Simulation summary

bcc K; r²SCAN+rVV10; incompressibility 4 GPa; vs measured: bulk modulus 3.2 GPa (bcc, 298 K)